Computed values

Compound; Symmetry; Case; Method; Result
La3YBi4; Cmmm; -; DFT (r2SCAN); lowest optical phonon at the zone centre (negative if imaginary) 48.51 cm⁻¹
SnInPd2Sr; P4/nmm, no. 129; -; DFT (r2SCAN); lowest optical phonon at the zone centre (negative if imaginary) 16.46 cm⁻¹
1T-VS2; P-3m1, no. 164; +2.25% shear strain between [11-20] and [0001]; rVV10; lowest optical phonon at the zone centre (negative if imaginary) 173.4 cm⁻¹
beta-InSe; -; +1% uniaxial strain along [11-20]; DFT-LDA; lowest optical phonon at the zone centre (negative if imaginary) 15.24 cm⁻¹
CdO; R3m; -; MACE-MPA-0 (machine-learned potential); lowest optical phonon at the zone centre (negative if imaginary) 34.01 cm⁻¹
Li4Cs2Br5Cl; I-42m, no. 121; at 0.5 GPa; hybrid DFT (HSE06); lowest optical phonon at the zone centre (negative if imaginary) 45.67 cm⁻¹
GeSiC2; R3m, no. 160; -0.5% uniaxial strain along [0001]; DFT (PBEsol); "lowest optical phonon at the zone centre (negative if imaginary) 161.4 cm⁻¹; mean lattice thermal conductivity at 300 K 190.6 W/(m K); lattice thermal conductivity across the c axis at 300 K 220.1 W/(m K); lattice thermal conductivity along the c axis at 300 K 131.7 W/(m K); mean lattice thermal conductivity at 300 K with a single isotope of each element 246.2 W/(m K)"
InSrF6; Fm-3m, no. 225; on the lattice of CaInF6; hybrid DFT (HSE06); lowest optical phonon at the zone centre (negative if imaginary) -69.32 cm⁻¹
Fr2CaCl4; I4/mmm; -; PET-MAD-S 1.6 (machine-learned potential); lowest optical phonon at the zone centre (negative if imaginary) 27.82 cm⁻¹
Al3In4As2Sb5; R3m, no. 160; +3% uniaxial strain along [0001], other dimensions held; DFT (PBEsol); lowest optical phonon at the zone centre (negative if imaginary) 22.97 cm⁻¹
Mg2SrH6; P4/mmm, no. 123; at 16 GPa; DFT (r2SCAN); "lowest optical phonon at the zone centre (negative if imaginary) -331.1 cm⁻¹; mean electronic relative permittivity 3.577; long-wavelength refractive index (mean over directions) 1.891; birefringence (extraordinary less ordinary index) -0.110"
SrCa2Zn2; Cmmm; -; PET-OMAD-S (machine-learned potential); lowest optical phonon at the zone centre (negative if imaginary) 68.58 cm⁻¹
AlIn3As3Sb; R3m, no. 160; -; DFT (r2SCAN); lowest optical phonon at the zone centre (negative if imaginary) 33.32 cm⁻¹
Cs4TeSe; P4/mmm; -; vdW-DF3-opt2; lowest optical phonon at the zone centre (negative if imaginary) 37.11 cm⁻¹
GaZn2AuSr; I4mm, no. 107; -; MACE-MPA-0 (machine-learned potential); lowest optical phonon at the zone centre (negative if imaginary) 51.65 cm⁻¹
Mo2HfC3; P-3m1, no. 164; -; DFT (PBEsol); lowest optical phonon at the zone centre (negative if imaginary) 79.00 cm⁻¹
CaCu4Tl; F-43m; -; DFT (PBEsol); lowest optical phonon at the zone centre (negative if imaginary) 90.06 cm⁻¹
In2S2Te; Immm, no. 71; -; PET-OMat-S (machine-learned potential); lowest optical phonon at the zone centre (negative if imaginary) -36.51 cm⁻¹
FeSi-type RuSi; -; -; hybrid DFT (HSE06); lowest optical phonon at the zone centre (negative if imaginary) 177.6 cm⁻¹
InCuNi2; I4/mmm, no. 139; -; hybrid DFT (HSE06); lowest optical phonon at the zone centre (negative if imaginary) 147.5 cm⁻¹
SrRbCO3F; P-6m2, no. 187; +1% biaxial strain in the (10-10) plane; r2SCAN+D3(BJ)-ATM; "lowest optical phonon at the zone centre (negative if imaginary) 87.04 cm⁻¹; mean electronic relative permittivity 2.307; long-wavelength refractive index (mean over directions) 1.519"
gamma-Li3PO4; -; +3% biaxial strain in the (010) plane, other dimensions held; DFT (r2SCAN); lowest optical phonon at the zone centre (negative if imaginary) 91.29 cm⁻¹
V2Ni3O8; P-1, no. 2; -; CHGNet 0.3.0 (machine-learned potential); lowest optical phonon at the zone centre (negative if imaginary) 41.52 cm⁻¹
Sr3PdAl3Ge2; P-62m; -; DFT (PBEsol); "lowest optical phonon at the zone centre (negative if imaginary) 84.74 cm⁻¹; resistivity from phonons at 300 K (in the basal plane) 44.72 μΩ cm; resistivity from phonons at 300 K (along c) 132.8 μΩ cm; electron-phonon coupling constant λ 0.395; electrons' mean free path at 300 K 6.057 nm"
Pd10ZnIn; C2/m; -; DFT (r2SCAN); lowest optical phonon at the zone centre (negative if imaginary) 88.75 cm⁻¹
AgW5; Cmmm, no. 65; -2% biaxial strain in the (001) plane; EAM (force field); lowest optical phonon at the zone centre (negative if imaginary) 115.3 cm⁻¹
AlCsSe3; Cc, no. 9; +0.8% biaxial strain in the (001) plane; DFT (PBEsol); lowest optical phonon at the zone centre (negative if imaginary) 20.53 cm⁻¹
RuMoV2; Fm-3m, no. 225; -; hybrid DFT (HSE06); lowest optical phonon at the zone centre (negative if imaginary) 194.2 cm⁻¹
AlScN2; P3m1, no. 156; -0.8% biaxial strain in the (0001) plane; DFT (PBEsol); "lowest optical phonon at the zone centre (negative if imaginary) 105.8 cm⁻¹; mean lattice thermal conductivity at 300 K 61.63 W/(m K); lattice thermal conductivity across the c axis at 300 K 74.39 W/(m K); lattice thermal conductivity along the c axis at 300 K 36.12 W/(m K); mean lattice thermal conductivity at 300 K with a single isotope of each element 61.67 W/(m K)"
GaPdSrBa; R3m, no. 160; -; DFT (PBEsol); lowest optical phonon at the zone centre (negative if imaginary) 54.58 cm⁻¹
Pd3Sr2O5; Cmmm, no. 65; -; DFT (r2SCAN); lowest optical phonon at the zone centre (negative if imaginary) -142.4 cm⁻¹
In2ScLa5N2; I4/mmm, no. 139; -; SevenNet-0 (machine-learned potential); lowest optical phonon at the zone centre (negative if imaginary) -29.19 cm⁻¹